formula	space group	method	result
cubic TiCu$_{4}$Au	F$\bar{4}$3m	r²SCAN	partial DOS of Ti 3d states at E$_{F}$ per eV and Ti atom 1.98; partial DOS of Cu 3d states at E$_{F}$ per eV and Cu atom 0.17; partial DOS of Au 5d states at E$_{F}$ per eV and Au atom 0.13
orthorhombic ZrVGa$_{2}$	Pnma	r²SCAN	partial DOS of Zr 4d states at E$_{F}$ per eV and Zr atom 0.75; partial DOS of V 3d states at E$_{F}$ per eV and V atom 1.02; partial DOS of Ga 4s states at E$_{F}$ per eV and Ga atom 0.015; partial DOS of Ga 4p states at E$_{F}$ per eV and Ga atom 0.15
monoclinic ZrTiCo	P2$_{1}$/m	r²SCAN	partial DOS of Zr 4d states at E$_{F}$ per eV and Zr atom 0.83; partial DOS of Ti 3d states at E$_{F}$ per eV and Ti atom 0.91; partial DOS of Co 3d states at E$_{F}$ per eV and Co atom 0.43
tetragonal DyCr$_{2}$Ge$_{2}$	I4/mmm	r²SCAN	partial DOS of Dy 5d states at E$_{F}$ per eV and Dy atom 0.43; partial DOS of Cr 3d states at E$_{F}$ per eV and Cr atom 0.51; partial DOS of Ge 4s states at E$_{F}$ per eV and Ge atom 0.020; partial DOS of Ge 4p states at E$_{F}$ per eV and Ge atom 0.21
HfZn8	I4/mmm	r²SCAN	partial DOS of Hf 5d states at E$_{F}$ per eV and Hf atom 0.82; partial DOS of Zn 3d states at E$_{F}$ per eV and Zn atom 0.009
tetragonal Ba$_{2}$Ag$_{3}$In$_{4}$Ga	P$\bar{4}$m2	r²SCAN	partial DOS of Ba 5d states at E$_{F}$ per eV and Ba atom 0.65; partial DOS of Ag 4d states at E$_{F}$ per eV and Ag atom 0.059; partial DOS of In 5s states at E$_{F}$ per eV and In atom 0.047; partial DOS of In 5p states at E$_{F}$ per eV and In atom 0.63; partial DOS of Ga 4s states at E$_{F}$ per eV and Ga atom 0.053; partial DOS of Ga 4p states at E$_{F}$ per eV and Ga atom 0.32
rhombohedral Ag$_{3}$ZnAl$_{3}$	R3m	r²SCAN	partial DOS of Ag 4d states at E$_{F}$ per eV and Ag atom 0.036; partial DOS of Zn 3d states at E$_{F}$ per eV and Zn atom 0.006; partial DOS of Al 3p states at E$_{F}$ per eV and Al atom 0.24
orthorhombic Nd$_{4}$Ni$_{7}$In$_{8}$	Cmmm	r²SCAN	partial DOS of Nd 5d states at E$_{F}$ per eV and Nd atom 0.56; partial DOS of Ni 3d states at E$_{F}$ per eV and Ni atom 0.53; partial DOS of In 5s states at E$_{F}$ per eV and In atom 0.037; partial DOS of In 5p states at E$_{F}$ per eV and In atom 0.33